DFT results

Calculations on Zr₆N₅(131) (C2/m, No. 12) with DFT (r2SCAN) yield a surface energy σ of 1.56 J/m^2.